First-principles data

Task: estimate the HSE06 result for a neutral Pd vacancy (next to 12 Pd) in CoPd7 (Fm-3m) (32-atom cell).
Answer: mean density of states in a window of roughly ±0.4 eV centred on E_F 0.500 states/eV per atom, spin polarization ratio near the Fermi energy -65.65 %, total spin moment per cell 20.24 μ_B and largest atomic spin magnetic moment 2.638 μ_B

Task: estimate the r²SCAN result for PtIrW2 (P4/mmm) (remark: doubtful).
Answer: mean density of states in a window of roughly ±0.2 eV centred on E_F 0.469 states/eV per atom, average electron speed at the Fermi level 5.675 10⁵ m/s and Drude ħω_p (c-axis component) 4.765 eV

Task: estimate the HSE06 result for Sc6TeO12 (R-3) (at a pressure of 8 GPa).
Answer: V/N 10.9 A^3/atom

Task: estimate the r²SCAN result for a MoZrN2(111) slab (Pnma).
Answer: work function 3.61 eV

Task: estimate the HSE06 result for the point defect W_Al in glassy Al25Si12.5O62.5 (site-averaged) (remark: this method missed its lab check; a learned potential made the glass; HSE06 spreads holes too much in silica; often inside a band).
Answer: vertical defect level above E_v, charge state 0 to -1 6.15 eV and vertical CTL (0 → -1) depth from the CBM -0.42 eV

Task: estimate the r²SCAN result for Ac3YRb4O8 (R-3m).
Answer: energy above the convex hull 28 meV/atom, crystal binding energy relative to isolated atoms 5.30 eV per atom, density ρ 6.34 g/cm^3 and formation energy with SOC -2.771 eV per atom

Q: What does r²SCAN give for TbMnB4 (Pbam)?
A: The elastic shear modulus is 193 GPa, the modulus of elasticity is 433 GPa, the Poisson's ratio (μ) is 0.12, the density ρ is 7.28 g/cm^3, the bulk modulus is 189 GPa and the universal anisotropy index A^U is 0.15.

Task: estimate the HSEsol result for Mg3CaSe4 (Cm) (at a pressure of 1 GPa).
Answer: calculated E_gap 2.66 eV

Task: estimate the r2SCAN+U+rVV10 result for a titanium(III) oxybromide(001) slab (Pmmn) (Br-terminated, with Ti beneath).
Answer: outward displacement of the outermost Br atoms relative to the slab centre 0.01 Å

Q: What does r²SCAN give for the random-alloy phase of Zr5Ag0.714Al0.286Sb3 (P6_3/mcm)?
A: The avg. NN spacing (Zr–Ag) is 2.83 Å, the avg. NN spacing (Zr–Al) is 2.79 Å, the mean nearest-neighbour Ag–Ag distance is 2.97 Å, the avg. NN spacing (Ag–Al) is 2.89 Å and the mean nearest-neighbour Al–Al distance is 2.96 Å.

Q: What does r2SCAN+U give for Fe2HfSnO6 (P1)?
A: The single-crystal elastic constant C11 is 312 GPa, the single-crystal elastic constant C12 is 155 GPa, the single-crystal elastic constant C13 is 141 GPa, the single-crystal elastic constant C22 is 289 GPa, the single-crystal elastic constant C23 is 129 GPa and the single-crystal elastic constant C33 is 247 GPa.

Q: What does r²SCAN give for SrGe7P12 (R-3)?
A: The √⟨u_c²⟩ of Sr at 298 K is 0.144 Å, the √⟨u_⊥c²⟩ of Sr at 298 K is 0.412 Å, the √⟨u_c²⟩ of Ge at 298 K is 0.094 Å, the √⟨u_⊥c²⟩ of Ge at 298 K is 0.084 Å, the √⟨u_c²⟩ of P at 298 K is 0.095 Å and the √⟨u_⊥c²⟩ of P at 298 K is 0.089 Å.